Compound  Space group  Theory  Cell volume V (hexagonal axes) [Å³]  Number of atoms in the cell
LiNbO3-type ZnTiO3  R3c  GGA-PBEsol  306.6  30